According to r2SCAN+rVV10, Ba2ScAlSe5 (Cmc21) (at 300 K) has a 50% thermal conductivity accumulation frequency of 38 1/cm and a 90% thermal conductivity accumulation frequency of 116 1/cm.

At the r²SCAN level, rankinite (Ca3Si2O7) (at T = 600 K) shows a median phonon MFP for thermal transport of 3.5 nm, a median heat-carrier speed of 3.4 km s⁻¹ and a κ-weighted median phonon relaxation time of 1.0 ps.

According to PBEsol, KAcSeTe (R3m, rhombohedral) has a θ_D^el of 173.6 K.

At the r²SCAN level, TmPdIn (P-62m, hexagonal) shows an unscreened intraband plasma energy of 4.03 eV, a minimum Drude plasma frequency over polarization directions of 3.18 eV, a plasmonic quality factor −ε_1/ε_2 at 633 nm of 0.11, a solar-weighted absorptance of an optically thick sample of 43 %, a visible transmittance T_vis at a film thickness of 10 nm of 30 % and a ⟨ε_2^inter⟩ (800–2500 nm) of 28.

According to HSE06 + spin-orbit coupling, AuAlTe (C2/m, monoclinic) has a Seebeck coefficient at zero doping and 300 K with 1/τ(E) ∝ DOS(E) of 8 uV/K, a Seebeck coefficient at zero doping and 600 K with 1/τ(E) ∝ DOS(E) of 24 uV/K and a Seebeck coefficient at zero doping and 900 K with 1/τ(E) ∝ DOS(E) of 37 uV/K.

According to r2SCAN+rVV10, tetragonal BaSrTi2O6(100) [perovskite (110)] covered by tetragonal AlInP2(112) [zincblende (110)] has a work of separation (WoS) of 1.38 J/m^2, a shortest nearest-neighbor distance across the interface of 1.81 Å and an interfacial dipole shift of 1.80 eV.

According to r²SCAN, LaNi (Cmcm, orthorhombic) has a ρλ figure of merit along the worst transport axis of 21.0 ×10⁻¹⁶ Ω m².

At the HSE06 level, a tungsten dopant on an aluminum site (W(Al)) in Al20La20O60 glass (arithmetic mean over sites) (remark: this method failed its lab check; a learned potential made the glass) shows an E(3+/2+) - E_VBM of 2.51 eV, an E_CBM - E(3+/2+) of 2.75 eV, an E(2+/+) - E_VBM of 3.22 eV, an E_CBM - E(2+/+) of 2.04 eV, an E(+/0) - E_VBM of 3.53 eV and an E_CBM - E(+/0) of 1.74 eV.